compound & space group & system & theory & remark & formation energy [eV/atom] \\
\hline
Bi6Cd3Te2Cl8 & C2/m & - & r2SCAN+rVV10 & - & -0.86 \\
BeScAlS4 & Pnma & - & r2SCANh & - & -1.59 \\
ReRh$_{2}$Ir & P4mm & - & r2SCAN & - & -0.10 \\
In$_{2}$NbMoS$_{4}$ & Pmm2 & - & rev-vdW-DF2 & - & -0.88 \\
LaMg2I7 & Cmcm & - & HSE06+D3 & - & -1.41 \\
SrCdF$_{4}$ & P4/mmm & - & r2SCAN & - & -3.34 \\
RuBrCl$_{7}$ & C2 & - & r2SCAN+rVV10 & - & -0.46 \\
alpha-ZrNI & Pmmn & - & r2SCAN+rVV10 & - & -1.67 \\
Lu$_{2}$MnFeO$_{6}$ & P2$_{1}$/c & - & r2SCAN+U & - & -2.92 \\
InSn$_{2}$Br$_{5}$ & I4/mcm & - & r2SCAN+rVV10 & - & -0.81 \\
K2InBr3 & I4/mmm & - & vdW-DF-cx & - & -1.40 \\
RbTlSe & Pnma & - & r2SCAN+rVV10 & - & -0.89 \\
AcPd$_{2}$Pb & Fm$\bar{3}$m & - & r2SCAN+rVV10 & - & -0.60 \\
Cu2GeTeI2 & P3m1 & - & r2SCAN+rVV10 & - & -0.10 \\
Nd$_{3}$TaO$_{7}$ & C222$_{1}$ & - & PBEsol & - & -3.34 \\
SrZn2F2 & P-3m1 & - & r2SCAN & - & -2.16 \\
platinum diselenide (PtSe$_{2}$) & - & 2D form & SCAN & doubtful: it includes the strain energy of another functional's geometry & -0.50 \\
Sb$_{3}$AsO$_{6}$ & P$\bar{1}$ & - & r2SCAN & - & -1.36 \\
InAlSiS$_{4}$ & I222 & - & r2SCAN & - & -0.89 \\
Cs$_{2}$PtO$_{4}$ & I4/mmm & - & r2SCAN+rVV10 & - & -0.93 \\
NaAgSc$_{2}$O$_{4}$ & R$\bar{3}$m & - & r2SCAN & - & -2.75 \\
ordered Cs$_{0.5}$Rb$_{0.5}$MgF$_{3}$ & Fm$\bar{3}$m & - & r2SCAN0 & - & -3.56 \\
FeCoGeAs & P2$_{1}$/c & - & r2SCAN & - & -0.09 \\
KTe2O6 & C2/m & - & r2SCAN & - & -1.26 \\